Calculated properties

## Ag₆Cl₅F (C2/m)
r2SCAN meta-GGA results
Ag 4d orbital occupancy per atom: 9.9
occupied Ag 4d band centre relative to the VBM: -2.15 eV
Cl 3p orbital occupancy per atom: 5.6
occupied Cl 3p band centre relative to the VBM: -3.46 eV
F 2p orbital occupancy per atom: 5.7
occupied F 2p band centre relative to the VBM: -3.89 eV

## Ag₂Au₉Zn (P4/mmm)
r2SCAN meta-GGA results
Ag 4d orbital occupancy per atom: 9.9
normalized first moment of the occupied Ag 4d projected density of states about EF: -4.58 eV
Au 5d orbital occupancy per atom: 9.8
normalized first moment of the occupied Au 5d projected density of states about EF: -4.50 eV
Zn 3d orbital occupancy per atom: 10
normalized first moment of the occupied Zn 3d projected density of states about EF: -7.84 eV

## Ba2Rh3AuSn4 (P-4m2)
r2SCAN meta-GGA results
Sn 5s orbital occupancy per atom: 1.5
normalized first moment of the occupied Sn 5s projected density of states about EF: -7.51 eV
Sn 5p orbital occupancy per atom: 2.8
normalized first moment of the occupied Sn 5p projected density of states about EF: -2.75 eV

## KIn₃Cr₂O₈(OH)₆ (R3̄m)
r2SCAN meta-GGA results
Cr 3d orbital occupancy per atom: 3.9
occupied Cr 3d band centre relative to the VBM: -3.61 eV
O 2p orbital occupancy per atom: 4.8
occupied O 2p band centre relative to the VBM: -2.22 eV
H 1s orbital occupancy per atom: 0.3
occupied H 1s band centre relative to the VBM: -5.23 eV

## CsCoAcF₆ (Imma)
r2SCAN+U results
Ac 5f orbital occupancy per atom: 0.4
occupied Ac 5f band centre relative to the VBM: -3.79 eV
F 2p orbital occupancy per atom: 5.6
occupied F 2p band centre relative to the VBM: -3.53 eV

## Ca2Au8Sn (C2/m)
r2SCAN meta-GGA results
Au 5d orbital occupancy per atom: 9.8
normalized first moment of the occupied Au 5d projected density of states about EF: -4.45 eV
Sn 5s orbital occupancy per atom: 1.7
normalized first moment of the occupied Sn 5s projected density of states about EF: -7.23 eV
Sn 5p orbital occupancy per atom: 3.2
normalized first moment of the occupied Sn 5p projected density of states about EF: -2.94 eV

## Mg₃Ge₂O₅(OH)₄ (P31m)
r2SCAN+rVV10 results
H 1s orbital occupancy per atom: 0.3
occupied H 1s band centre relative to the VBM: -5.06 eV

## Au₂PdSn (F4̄3m)
r2SCAN meta-GGA results
Sn 5p orbital occupancy per atom: 2.8
normalized first moment of the occupied Sn 5p projected density of states about EF: -4.03 eV

## YFe₆Al₆ (Immm)
r2SCAN meta-GGA results
Y 4d orbital occupancy per atom: 2.5
normalized first moment of the occupied Y 4d projected density of states about EF: -2.45 eV
Fe 3d orbital occupancy per atom: 6.8
normalized first moment of the occupied Fe 3d projected density of states about EF: -2.39 eV
Al 3p orbital occupancy per atom: 2.4
normalized first moment of the occupied Al 3p projected density of states about EF: -3.41 eV

## YPt₇Sn₂P₂ (I4/mmm)
r2SCAN meta-GGA results
Y 4d orbital occupancy per atom: 2.3
normalized first moment of the occupied Y 4d projected density of states about EF: -3.75 eV
Pt 5d orbital occupancy per atom: 8.9
normalized first moment of the occupied Pt 5d projected density of states about EF: -3.69 eV
Sn 5s orbital occupancy per atom: 1.6
normalized first moment of the occupied Sn 5s projected density of states about EF: -6.98 eV

## C12H16Cl3N8Rh (P-1)
r2SCAN+rVV10 results
H 1s orbital occupancy per atom: 0.6
occupied H 1s band centre relative to the VBM: -6.95 eV
Cl 3p orbital occupancy per atom: 5.6
occupied Cl 3p band centre relative to the VBM: -1.55 eV

## CeYSe3 (Cmcm)
r2SCAN+rVV10 results
Ce 5d orbital occupancy per atom: 1.7
Ce 4f orbital occupancy per atom: 1.2
occupied Ce 4f band centre relative to the VBM: -0.33 eV
Y 4d orbital occupancy per atom: 1.8
Se 4p orbital occupancy per atom: 4.6
occupied Se 4p band centre relative to the VBM: -2.77 eV

## La2Cu3Ga4Al (P-4m2)
r2SCAN meta-GGA results
Ga 4s orbital occupancy per atom: 1.2
normalized first moment of the occupied Ga 4s projected density of states about EF: -6.40 eV
Ga 4p orbital occupancy per atom: 2.4
normalized first moment of the occupied Ga 4p projected density of states about EF: -2.61 eV
Al 3p orbital occupancy per atom: 2.2
normalized first moment of the occupied Al 3p projected density of states about EF: -3.48 eV

## PuHI2 (R3m)
r2SCAN+rVV10 results
Pu 6d orbital occupancy per atom: 2.2
Pu 5f orbital occupancy per atom: 5.3
occupied Pu 5f band centre relative to the VBM: -0.77 eV
H 1s orbital occupancy per atom: 1.1
occupied H 1s band centre relative to the VBM: -3.24 eV
I 5p orbital occupancy per atom: 5.1

## La₂Ni₂Cu₃ (C2/m)
r2SCAN meta-GGA results
Cu 3d orbital occupancy per atom: 9.7
normalized first moment of the occupied Cu 3d projected density of states about EF: -3.20 eV

## LaCuTa₂O₇Cl (P4/mmm)
r2SCAN meta-GGA results
Ta 5d orbital occupancy per atom: 2.3
occupied Ta 5d band centre relative to the VBM: -5.02 eV
O 2p orbital occupancy per atom: 4.9
occupied O 2p band centre relative to the VBM: -3.63 eV
Cl 3p orbital occupancy per atom: 5.6
occupied Cl 3p band centre relative to the VBM: -1.68 eV

## panichiite (ammonium hexachlorostannate(IV))
r2SCAN+rVV10 results
N 2p orbital occupancy per atom: 4.2
occupied N 2p band centre relative to the VBM: -7.59 eV
H 1s orbital occupancy per atom: 0.4
occupied H 1s band centre relative to the VBM: -7.59 eV
Sn 5s orbital occupancy per atom: 1.1
occupied Sn 5s band centre relative to the VBM: -7.88 eV

## FeZrSbO6 (P312)
r2SCAN+U results
Sb 5p orbital occupancy per atom: 1.0
occupied Sb 5p band centre relative to the VBM: -4.75 eV
O 2p orbital occupancy per atom: 5.0
occupied O 2p band centre relative to the VBM: -2.55 eV

## La₂Co₂O₃Se₂ (I4/mmm)
r2SCAN meta-GGA results
O 2p orbital occupancy per atom: 4.8
occupied O 2p band centre relative to the VBM: -3.46 eV
Se 4p orbital occupancy per atom: 4.8
occupied Se 4p band centre relative to the VBM: -2.73 eV

## BiInS (Pnma)
r2SCAN+rVV10 results
Bi 6s orbital occupancy per atom: 1.8
occupied Bi 6s band centre relative to the VBM: -10.19 eV
Bi 6p orbital occupancy per atom: 3.1
occupied Bi 6p band centre relative to the VBM: -1.94 eV
In 5s orbital occupancy per atom: 1.1
occupied In 5s band centre relative to the VBM: -5.58 eV

## BiSn2Te4 (Fdd2)
r2SCAN+rVV10 results
Te 5s orbital occupancy per atom: 1.8
normalized first moment of the occupied Te 5s projected density of states about EF: -10.98 eV
Te 5p orbital occupancy per atom: 4.3
normalized first moment of the occupied Te 5p projected density of states about EF: -2.39 eV

## Ag₃Au₈In (P2/m)
r2SCAN meta-GGA results
In 5p orbital occupancy per atom: 2.5
normalized first moment of the occupied In 5p projected density of states about EF: -4.17 eV

## YbCd (Pm3̄m)
r2SCAN meta-GGA results
Yb 5d orbital occupancy per atom: 2.2
normalized first moment of the occupied Yb 5d projected density of states about EF: -2.04 eV
Yb 4f orbital occupancy per atom: 13.8
normalized first moment of the occupied Yb 4f projected density of states about EF: -0.34 eV
Cd 4d orbital occupancy per atom: 9.9
normalized first moment of the occupied Cd 4d projected density of states about EF: -9.01 eV

## ScMgPt₂ (P4/mmm)
r2SCAN meta-GGA results
Sc 3d orbital occupancy per atom: 1.9
normalized first moment of the occupied Sc 3d projected density of states about EF: -3.23 eV
Pt 5d orbital occupancy per atom: 9.2
normalized first moment of the occupied Pt 5d projected density of states about EF: -3.76 eV

## Mn₃CoRu₂As₃ (Amm2)
r2SCAN meta-GGA results
As 4s orbital occupancy per atom: 1.6
normalized first moment of the occupied As 4s projected density of states about EF: -12.85 eV
As 4p orbital occupancy per atom: 3.8
normalized first moment of the occupied As 4p projected density of states about EF: -5.22 eV

## La2Ru2Cu (C2/c)
r2SCAN meta-GGA results
La 5d orbital occupancy per atom: 2.2
normalized first moment of the occupied La 5d projected density of states about EF: -2.24 eV
La 4f orbital occupancy per atom: 0.2
normalized first moment of the occupied La 4f projected density of states about EF: -1.55 eV
Ru 4d orbital occupancy per atom: 7.4
normalized first moment of the occupied Ru 4d projected density of states about EF: -1.94 eV

## Ta₅Ge₃ (I4/mcm)
r2SCAN meta-GGA results
Ta 5d orbital occupancy per atom: 4.1
normalized first moment of the occupied Ta 5d projected density of states about EF: -2.50 eV
Ge 4s orbital occupancy per atom: 1.2
normalized first moment of the occupied Ge 4s projected density of states about EF: -9.88 eV
Ge 4p orbital occupancy per atom: 2.9
normalized first moment of the occupied Ge 4p projected density of states about EF: -4.14 eV

## Fe2RhIr9 (P4/mmm)
r2SCAN meta-GGA results
Fe 3d orbital occupancy per atom: 6.5
normalized first moment of the occupied Fe 3d projected density of states about EF: -3.52 eV
Rh 4d orbital occupancy per atom: 8.1
normalized first moment of the occupied Rh 4d projected density of states about EF: -3.66 eV
Ir 5d orbital occupancy per atom: 7.9
normalized first moment of the occupied Ir 5d projected density of states about EF: -3.60 eV

## Sc₆Sb₃As₂Se (C2/m)
r2SCAN meta-GGA results
Sc 3d orbital occupancy per atom: 1.8
normalized first moment of the occupied Sc 3d projected density of states about EF: -2.75 eV
Sb 5s orbital occupancy per atom: 1.6
normalized first moment of the occupied Sb 5s projected density of states about EF: -9.66 eV
Sb 5p orbital occupancy per atom: 4.0
normalized first moment of the occupied Sb 5p projected density of states about EF: -2.75 eV

## NaNb2O4(AsO4) (P21/c)
r2SCAN meta-GGA results
Nb 4d orbital occupancy per atom: 2.5
occupied Nb 4d band centre relative to the VBM: -3.42 eV
As 4s orbital occupancy per atom: 0.5
occupied As 4s band centre relative to the VBM: -8.57 eV
As 4p orbital occupancy per atom: 1.1
occupied As 4p band centre relative to the VBM: -4.87 eV

## Cs₂CrIF₆ (I4/mmm)
r2SCAN+U results
Cs 5p orbital occupancy per atom: 6.0
occupied Cs 5p band centre relative to the VBM: -7.18 eV
Cr 3d orbital occupancy per atom: 3.9
occupied Cr 3d band centre relative to the VBM: -2.21 eV
I 5p orbital occupancy per atom: 4.3
occupied I 5p band centre relative to the VBM: -1.59 eV

## CrV₂Te₆ (C2/m)
r2SCAN+rVV10 results
V 3d orbital occupancy per atom: 3.9
normalized first moment of the occupied V 3d projected density of states about EF: -1.74 eV
Cr 3d orbital occupancy per atom: 5.0
normalized first moment of the occupied Cr 3d projected density of states about EF: -1.80 eV
Te 5s orbital occupancy per atom: 1.9
normalized first moment of the occupied Te 5s projected density of states about EF: -10.98 eV